DFT results

Q: What does r2SCAN give for NbVMo2 (space group Pmma)?
A: The CIELAB lightness L* is 82, the a* is -1, the CIE 1976 b* coordinate is 3 and the C* (CIELAB color) is 3.

Task: estimate the r2SCAN+U+rVV10 result for CuMn2O6 (space group P-31m).
Answer: CIELAB lightness L* 58, a* -2, CIE 1976 b* coordinate 2 and C* (CIELAB color) 3

Task: estimate the r2SCAN result for CaYCuSi3 (space group Fmmm, no. 69).
Answer: CIELAB lightness L* 75, a* -6, CIE 1976 b* coordinate 8 and C* (CIELAB color) 10

Task: estimate the r2SCAN result for Zr6N (space group P-31m, no. 162).
Answer: CIELAB lightness L* 81, a* -1, CIE 1976 b* coordinate 2 and C* (CIELAB color) 2